Simulation summary

| formula | system | functional | remark | result |
|---|---|---|---|---|
| B in place of Si at the interface of TiSi(010) on Si(110) | 1.59×10¹⁴ per cm² | r2SCAN | the contact is strongly strained; an idealized interface; this method failed its lab check | energy relative to the main interface site (in place of Si, in the interior of TiSi) 0.60 eV |
| H as an interstitial at the interface of C54-TiSi2(111) on Si(001) | 1.12×10¹⁴ per cm² | HSE06 | an idealized interface; the same calculation in r2SCAN failed its lab check | energy relative to the main interface site (as an interstitial, in the interior of Si) 2.07 eV; energy relative to the main interface site (as an interstitial, in the interface) 0.00 eV; energy relative to the main interface site (as an interstitial, in the interior of C54-TiSi2) 0.86 eV |
| Ge(001)/TiGe2(010) heterointerface with Ga atoms occupying Ge sites | 1.24×10¹⁴/cm² | r2SCAN | the contact is strongly strained; an idealized interface; this method failed its lab check | energy relative to the main interface site (in place of Ge, in the interior of Ge) 0.39 eV; energy relative to the main interface site (in place of Ge, in the seventh atomic layer of Ge) 0.36 eV; energy relative to the main interface site (in place of Ge, in the third atomic layer of Ge) 0.18 eV; energy relative to the main interface site (in place of Ge, in the second atomic layer of Ge) 0.00 eV; energy relative to the main interface site (in place of Ge, in the first atomic layer of Ge) 0.07 eV; energy relative to the main interface site (in place of Ge, in the second atomic layer of TiGe2) 0.03 eV |
| interstitial O at the NiSi0.5Ge0.5(010)/Si0.5Ge0.5(001) interface | 1.62×10¹⁴/cm² | HSE06 | another sort of site lies lower; an idealized interface; the same calculation in r2SCAN failed its lab check | energy relative to the main interface site (as an interstitial, in the interior of Si0.5Ge0.5) 0.35 eV; energy relative to the main interface site (as an interstitial, in the interface) 0.00 eV; energy relative to the main interface site (as an interstitial, in the interior of NiSi0.5Ge0.5) 3.02 eV |